formula  space group  system  lab value  theory  remark  result
rhombohedral Sb2Te3  R-3m, No. 166  structure relaxed with r2SCAN+rVV10  band gap 0.3 eV (300 K)  B3LYP  it relaxed far from the starting structure  calculated band gap 0.80 eV
rhombohedral Bi2Ga2STe5  R3m, No. 160  -  -  LDA  -  density of states within about 0.2 eV of the Fermi level 0.203 states/eV per atom
orthorhombic TaMn2B4  Immm, No. 71  -  -  r²SCAN  -  absorption of a small sphere in water (400 to 700 nm) 14 μm²/μm³; absorption of a small sphere in water (700 to 1350 nm) 4.4 μm²/μm³
tetragonal MgCdSi2P4  I-4, No. 82  -  -  r2SCAN, of the electrons alone, at long wavelengths  -  refractive index 2.940; birefringence 0.011
triclinic Tm4B3C4  P-1, No. 2  -  -  r²SCAN  -  density 8.84 g/cm³
trigonal In3Ga3P4As2  P3m1, No. 156  -  -  r²SCAN  doubtful  lattice thermal conductivity along the c axis at 300 K 12.26 W/(m K)
tetragonal Mg2InSn  P4/mmm, No. 123  -  -  r²SCAN  -  reflectance (450 nm) 76 %; reflectance (550 nm) 80 %; reflectance (633 nm) 72 %; reflectance (650 nm) 70 %
P-4m2 InGaSb2(100) [zincblende (110)] on I4mm BaSrTi2O6(100) [perovskite (110)]  -  -  -  r2SCAN+rVV10  -  work of separation 0.71 J/m²; shortest distance across 1.90 Å; interface dipole 0.88 eV
monoclinic Sn2P2Se6  P2_1/c, No. 14  conduction electrons  -  HSE06 + SOC  -  Seebeck coefficient at 300 K (doping 1e+18 per cm³) -523 μV/K; Seebeck coefficient at 300 K (doping 1e+19 per cm³) -325 μV/K; Seebeck coefficient at 300 K (doping 1e+20 per cm³) -131 μV/K; Seebeck coefficient at 300 K (doping 1e+21 per cm³) -24 μV/K
monoclinic C9H12BNO4  P2_1, No. 4  -  -  r2SCAN + SOC  -  valence spin splitting 0.00 meV; conduction spin splitting 0.00 meV
monoclinic KPu2F8  C2/m, No. 12  -  -  r2SCAN+U  -  plasma frequency 0.28 eV; rms Fermi velocity 0.24 ×10⁵ m/s; resistivity times mean free path 161 ×10⁻¹⁶ Ω m²; lowest plasma frequency 0.12 eV; highest plasma frequency 0.40 eV; resistivity times mean free path along best axis 85.1 ×10⁻¹⁶ Ω m²
orthorhombic Sm(OH)2Cl  Pnma, No. 62  conduction electrons  -  HSE06  -  highest power factor over relaxation time (300 K) 3.9 ×10¹⁰ W/(m K² s); highest power factor over relaxation time (600 K) 10 ×10¹⁰ W/(m K² s); highest power factor over relaxation time (900 K) 17 ×10¹⁰ W/(m K² s)